Computed values

BaCo2Ge2 (I4/mmm); r²SCAN; E_hull: 53 meV per atom; cohesive energy E_c: 4.18 eV atom⁻¹; Fermi-level density of states: 0.29 per eV per atom; Sommerfeld parameter γ from the bare DOS at E_F: 3.45 mJ/(mol K²); volumetric mass density: 6.59 g cm⁻³
W3VSi2C6 (P3m1), 10 GPa; PBEsol+DMFT; electronic specific heat coefficient: 19.14 mJ/(mol K²)
Fe2PtAu (Pmmm); r²SCAN; E_hull: 64 meV per atom; cohesive energy E_c: 4.73 eV atom⁻¹; Fermi-level density of states: 0.49 per eV per atom; Sommerfeld parameter γ from the bare DOS at E_F: 4.64 mJ/(mol K²); volumetric mass density: 14.46 g cm⁻³; SOC-corrected formation energy: -0.133 eV atom⁻¹
Ca3LaZn4 (P4/mmm); r²SCAN; E_hull: 31 meV per atom; cohesive energy E_c: 2.26 eV atom⁻¹; Fermi-level density of states: 0.63 per eV per atom; Sommerfeld parameter γ from the bare DOS at E_F: 12.00 mJ/(mol K²); volumetric mass density: 4.32 g cm⁻³